Calculated properties

EAM (force field) gives B2 AgMg (+4.5% biaxial strain in the (001) plane) an E(ε) − E(0) of 1.287 meV atom⁻¹ and an average in-plane stress (tensile positive) of 0.615 GPa.

PET-OMat-S (machine-learned potential) predicts that CsCl-type AlCo (+1.6% biaxial strain in the (001) plane) has an E(ε) − E(0) of 4.778 meV atom⁻¹ and an average in-plane stress (tensile positive) of 4.192 GPa.

SevenNet-l3i5+D3(BJ) (machine-learned potential) predicts that zinc blende InP (F-43m, cubic) (-2.4% uniaxial strain along [111]) has an E(ε) − E(0) of 4.553 meV atom⁻¹ and a tension-positive uniaxial stress of -2.285 GPa.

MEAM (force field) predicts that fluorite-type Al2Pt (Fm-3m, cubic) (+4.5% biaxial strain in the (110) plane) has an E(ε) − E(0) of -59.80 meV atom⁻¹ and an average in-plane stress (tensile positive) of -15.00 GPa.

MACE-MPA-0 (machine-learned potential) gives ordered Sc0.75Al0.25N (I4/mmm, tetragonal) (-1% biaxial strain in the (001) plane) an E(ε) − E(0) of 2.904 meV atom⁻¹ and an average in-plane stress (tensile positive) of -4.424 GPa.

PET-OMat-S (machine-learned potential) gives MgZn7O8 (Pm) (-0.8% uniaxial strain along [010]) an E(ε) − E(0) of 0.281 meV atom⁻¹ and a tension-positive uniaxial stress of -0.950 GPa.

MEAM (force field) predicts that β-SiC (-2.4% biaxial strain in the (001) plane) has an E(ε) − E(0) of 16.80 meV atom⁻¹ and an average in-plane stress (tensile positive) of -11.11 GPa.

r2SCAN meta-GGA predicts that rock salt SrS (Fm-3m, cubic) (+3.6% uniaxial strain along [111], other dimensions held) has an E(ε) − E(0) of 8.703 meV atom⁻¹ and a tension-positive uniaxial stress of 3.136 GPa.

r2SCAN meta-GGA gives NaNCO (R3m, rhombohedral) (+1.2% biaxial strain in the (0001) plane) an E(ε) − E(0) of 0.354 meV atom⁻¹ and an average in-plane stress (tensile positive) of 0.530 GPa.

GFN1-xTB (tight binding) predicts that SnGe (F-43m) (+1.6% biaxial strain in the (001) plane) has an E(ε) − E(0) of 3.125 meV atom⁻¹ and an average in-plane stress (tensile positive) of 1.081 GPa.

GFN1-xTB (tight binding) predicts that fcc Ti (+0.8% biaxial strain in the (111) plane) has an E(ε) − E(0) of 2.725 meV atom⁻¹ and an average in-plane stress (tensile positive) of 1.962 GPa.

GGA-PBE gives zinc-blende CdTe (F-43m) (-1.5% uniaxial strain along [111]) an E(ε) − E(0) of 1.215 meV atom⁻¹ and a tension-positive uniaxial stress of -0.706 GPa.

GGA-PBEsol predicts that ZrWO5 (Pm) (-1.5% biaxial strain in the (100) plane) (remark: doubtful) has an E(ε) − E(0) of 4.614 meV atom⁻¹.

r2SCAN meta-GGA gives GaBAs2 (P-4m2, tetragonal) (-1.2% biaxial strain in the (001) plane) an E(ε) − E(0) of 3.225 meV atom⁻¹ and an average in-plane stress (tensile positive) of -2.421 GPa.

PBE+D3(BJ) predicts that β-H2CdO2 (+2% biaxial strain in the (0001) plane, other dimensions held) has an E(ε) − E(0) of 3.632 meV atom⁻¹ and an average in-plane stress (tensile positive) of 3.060 GPa.

GGA-PBEsol predicts that ordered Hg0.25Zn0.75Se0.5Te0.5 (Pmm2, orthorhombic) (-0.5% biaxial strain in the (001) plane) has an E(ε) − E(0) of 0.356 meV atom⁻¹ and an average in-plane stress (tensile positive) of -0.319 GPa.